Calculated properties

r2SCAN predicts that Mg₂Rh₅ZnP₂ (P4/mbm) has a nearest neighbours (Rh–P) of 2.28 Å, a nearest neighbours (Mg–P) of 2.62 Å and a nearest neighbours (Rh–Zn) of 2.64 Å.

r2SCAN+U predicts that LaMn₂CmO₆ (Pmc2₁) has an electrons per atom (filled shells, La 5d) of 1.2, a band centre from the valence band top (filled shells, La 5d) of -4.14 eV, an electrons per atom (filled shells, La 4f) of 0.2, a band centre from the valence band top (filled shells, La 4f) of -3.14 eV, an electrons per atom (filled shells, Mn 3d) of 4.9 and a band centre from the valence band top (filled shells, Mn 3d) of -4.21 eV.

r2SCAN gives BaLa (P-3m1) a density of states within about 0.2 eV of the Fermi level of 1.534 states/eV per atom, a Drude plasma energy (mean over directions) of 2.585 eV, a Drude plasma energy (in the basal plane) of 2.591 eV, a Drude plasma energy (along c) of 2.572 eV, a resistivity times mean free path, ρλ (mean over directions) of 22.69 10⁻¹⁶ Ω m² and a resistivity times mean free path, ρλ (in the basal plane) of 22.78 10⁻¹⁶ Ω m².

r2SCAN gives Ca₂PdSn₂ (P4/mbm) an interband ε2 (3 eV) of 7.1 and an interband ε2 (5 eV) of 6.2.

r2SCAN+rVV10 with HSE06 band edges gives YN(100) [Fm-3m]/TiO₂(100) [P4₂/mnm] a valence offset (film less substrate) of 2.87 eV and a conduction offset (film less substrate) of 0.557 eV.

r2SCAN gives CaNi6As4 (P-6m2) a bulk modulus of 147 GPa.

r2SCAN+rVV10 gives Cs₂BaNp₂S₇ (I4/mmm) a distance to the next valence band of its spin of 0.05 eV.

r2SCAN predicts that ScCd₃ (P6₃/mmc) has a nearest neighbours (Cd–Cd) of 3.04 Å and a nearest neighbours (Sc–Cd) of 3.04 Å.